Within r²SCAN, TmMg7Pd8Sn8 (F-43m) is found to have a contrast of the reflectance between polarisations at 633 nm of 0 points.
Nb₂ON₂F (I4/mmm) was studied in r²SCAN, where its contrast of the reflectance between polarisations at 633 nm equals 10 points, its mean ε2 of the transitions between bands from 800 to 2500 nm equals 3.1, its mean absorption of a small sphere in water from 700 to 1350 nm equals 20.9 μm² per μm³ and its mean absorption of a small sphere in water from 400 to 700 nm equals 11.0 μm² per μm³.
Within r²SCAN+rVV10, Bi₃NaSe₄ (Pm3̄m) is found to have a contrast of the reflectance between polarisations at 633 nm of 0 points, a mean ε2 of the transitions between bands from 800 to 2500 nm of 20.6, a mean absorption of a small sphere in water from 700 to 1350 nm of 9.5 μm² per μm³ and a mean absorption of a small sphere in water from 400 to 700 nm of 13.8 μm² per μm³.
Within r²SCAN, IrTh₂Br₂ (R3̄m) is found to have a contrast of the reflectance between polarisations at 633 nm of 16 points.